DFT results

r²SCAN predicts that InNi$_5$Ca [R-3m, no. 166] has a unit cell volume (hexagonal axes) of 594.7 Å³, a number of atoms in the cell of 42 and a volume per atom of 14.16 Å³.

LDA predicts that CuBi [P3] has a unit cell volume of 1769 Å³ and a number of formula units Z of 40.

PBE gives Nb$_5$N$_6$ [P6$_3$/mcm, no. 193] a cell volume of 245.9 Å³ and a number of formula units Z of 2.

mBEEF gives NbTi2O6 [P-31m] a unit cell volume (Z = 1) of 95.71 Å³ and a volume per atom of 10.63 Å³.

PET-MAD-S 1.6 (machine-learned potential) gives Hf4Ti8Bi3Sb [Cm] a volume of the unit cell (32 atoms) of 648.9 Å³.

PBE predicts that LaMn4Cu [Amm2] has a conventional cell volume (36 atoms) of 610.2 Å³.

PET-OMat-S (machine-learned potential) gives Ga$_3$Fe$_2$Mn [Cmmm, no. 65] a conventional cell volume (12 atoms) of 180.4 Å³.

r2SCAN-L predicts that PtAg$_3$Mg$_4$Sb$_4$ [P-43m, no. 215] has a cell volume V (Z = 1) of 270.7 Å³.

r2SCANh gives ZnCd$_2$HgMg$_{28}$O$_{32}$ [I4/mmm, no. 139] a cell volume V (Z = 2) of 1244 Å³.

r²SCAN predicts that Ga$_3$Si$_5$P$_2$ [R3m, no. 160] has a unit cell volume (hexagonal axes) of 1231 Å³ and a number of atoms in the cell of 60.

HSE06 predicts that InAu$_5$ [P2/m, no. 10] has a conventional cell volume (6 atoms) of 108.8 Å³ and a volume per atom of 18.13 Å³.

r2SCAN+rVV10 predicts that AlRb$_3$S$_3$ [C2/m, no. 12] has a unit cell volume of 860.2 Å³ and a number of atoms in the cell of 28.

SevenNet-l3i5 (machine-learned potential) predicts that AlRuLa$_2$O$_6$ [R-3, no. 148] has a volume of the conventional unit cell (hexagonal axes) of 359.3 Å³, a number of atoms in the cell of 30 and a volume per atom of 11.98 Å³.

rev-vdW-DF2 predicts that AlB$_2$P$_3$ [Cmcm, no. 63] has a conventional cell volume of 422.0 Å³ and a number of formula units Z of 4.

PBEsol predicts that V$_2$Y$_2$Ge$_2$C [I4/mmm, no. 139] has a unit cell volume (14 atoms) of 235.8 Å³.

vdW-DF-C09 predicts that SnGeSe$_4$ [P-3m1, no. 164] has a unit cell volume of 145.6 Å³ and a number of formula units Z of 1.

rev-vdW-DF2 predicts that Al$_2$InN$_2$Sb [P3m1, no. 156] has a unit cell volume of 106.3 Å³ and a number of formula units Z of 1.

PBEsol gives SnZnNa$_2$SSe$_3$ [Cm, no. 8] a unit cell volume (Z = 2) of 396.9 Å³.

r²SCAN predicts that ULiN$_2$ [I4$_1$/amd, no. 141] has a volume of the unit cell of 213.6 Å³, a number of formula units Z of 4 and a volume per atom of 13.35 Å³.

rVV10 predicts that fcc neptunium dihydride (remark: not the ground state) has a unit cell volume of 148.6 Å³, a number of atoms in the cell of 12 and a volume per atom of 12.38 Å³.

PET-OMAD-S (machine-learned potential) gives zinc-blende beryllium sulfide [F-43m, no. 216] a volume of the conventional unit cell of 113.4 Å³, a number of atoms in the cell of 8 and a volume per atom of 14.17 Å³.

PET-MAD-S 1.6 (machine-learned potential) predicts that Li$_2$BaSi [P6$_3$/mmc, no. 194] has a unit cell volume (Z = 2) of 193.9 Å³.

r²SCAN predicts that In$_3$AgZr$_5$ [P6$_3$/mcm, no. 193] has a cell volume (18 atoms) of 395.1 Å³ and a volume per atom of 21.95 Å³.

PET-OMat-S (machine-learned potential) gives AlAu$_2$Mg [P6$_3$/mmc, no. 194] a unit-cell volume (8 atoms) of 146.5 Å³.